{"formula": "AgCu2AsTe4", "sg": "#121", "xc": "r2SCAN+rVV10", "formation energy E_f of the most favorable swap defect between two different elements [eV]": 0.16}